When Tl2HfB2O6 (space group R-3m, No. 166) is calculated with r²SCAN+rVV10, the cell volume (hexagonal axes, Z = 3) is 456.7 Å³. When Fe2BiScO6 (space group R3, No. 146) is calculated with PBEsol, the conventional cell volume (hexagonal axes, Z = 3) is 341.5 Å³ and the volume per atom is 11.38 Å³. We ran r2SCAN on Bi2Ga3CuTe2 (space group P-4m2, No. 115) and found that its unit-cell volume (Z = 1) is 237.9 Å³. We ran EAM (force field) on Cu7Co (space group Fm-3m, No. 225) (remark: not the ground state) and found that its unit cell volume (32 atoms) is 375.5 Å³ and its volume per atom is 11.73 Å³. We ran r2SCAN on CsGaH4 (space group P42/nmc) and found that its conventional cell volume is 241.6 Å³ and its number of formula units Z is 2. When SnGeO4 (space group Cmmm) is calculated with r2SCAN, the conventional cell volume is 128.7 Å³ and the number of formula units Z is 2. When AgW3 (space group Pm-3m, No. 221) is calculated with LDA, the cell volume V is 61.32 Å³, the number of atoms in the cell is 4 and the volume per atom is 15.33 Å³. When Mo3IrRhAl3 (space group P3m1) is calculated with PET-OMAD-S (machine-learned potential), the unit cell volume (Z = 1) is 123.2 Å³. When NbMoTi2O8 (space group C222) is calculated with PBEsol, the unit cell volume (Z = 2) is 288.1 Å³. We ran r2SCAN on columbite iron(II) niobate and found that its unit cell volume is 410.0 Å³, its number of atoms in the cell is 36 and its volume per atom is 11.39 Å³. We ran HSE06 on orthorhombic zinc germanium nitride (space group Pna2_1, No. 33) and found that its unit cell volume (Z = 4) is 182.1 Å³. We ran PBEsol on ZnPb4S2Te3 (space group R3m) and found that its unit-cell volume (hexagonal axes, Z = 3) is 1083 Å³.